Calculated properties

Ca₂Ni₂Rh₃B₄ [Fmmm, orthorhombic] | r²SCAN | volume of the unit cell 573.3 Å³ | number of formula units Z 4
scheelite-type sodium pertechnetate | LDA | cell volume V (Z = 4) 300.5 Å³
Cs₂LiTlF₆ [Fm-3m, cubic] | r²SCAN | unit cell volume 673.2 Å³ | number of atoms in the cell 40
Li₂ThTe₃ [C2/m, monoclinic] | r2SCAN+rVV10 | volume of the unit cell (24 atoms) 787.4 Å³
TaPtIn [F-43m, cubic] | r²SCAN | cell volume V 241.6 Å³ | number of formula units Z 4 | volume per atom 20.14 Å³
CoAuPd₄Sn₆ [P-3m1, trigonal] | GGA-PBEsol | cell volume (12 atoms) 234.6 Å³ | volume per atom 19.55 Å³
Heusler Ni₂HfSn | PBE0 | cell volume V 241.8 Å³ | number of formula units Z 4
Ir4CuAlGa2 [Amm2] | HSE06 | unit-cell volume 428.9 Å³ | number of atoms in the cell 32
Sc2CuSi [P21/m] | r²SCAN | unit cell volume (8 atoms) 144.5 Å³
BeCdSn₂Sb₄ [I-4, tetragonal] | HSE06 | unit cell volume 499.1 Å³ | number of atoms in the cell 16
ordered Zr₀.₅Ti₀.₅O₂ [I-4m2, tetragonal] | GGA-PBEsol (remark: doubtful) | unit cell volume 153.3 Å³ | number of atoms in the cell 12
C₁₀H₁₆Cl₃N₅Os [C2/c, monoclinic] | r2SCAN+rVV10 | unit-cell volume (Z = 4) 1470 Å³
Ga₄SeS₃ [P3m1, trigonal] | revPBE+D3(BJ) | cell volume 175.3 Å³ | number of formula units Z 1 | volume per atom 21.91 Å³
Bi₂Si₂O₇ [C2/m, monoclinic] | GGA-PBEsol | unit-cell volume (Z = 2) 306.2 Å³
Nb (niobium) [R-3m, rhombohedral] | r2SCAN-L | volume of the unit cell (hexagonal axes, 9 atoms) 167.9 Å³
Ba2Ni(BO3)2 [R-3m] | r2SCAN+U | volume of the conventional unit cell (hexagonal axes, 33 atoms) 407.6 Å³ | volume per atom 12.35 Å³